Computed values

MnH₂CPO₆ [C2/m] by r²SCAN+U => magnetic moment per formula unit 0.00 μB
ZrSbSe [Immm] by r²SCAN+rVV10 => net moment per formula unit 0.00 μB
Co2Si [Pnma] by RPBE => magnetic moment per formula unit 0.9 μB
dwornikite (NiSO₄·H₂O) by AM05 (remark: in its own antiferromagnetic order) => magnetic moment 0.00 μB per formula unit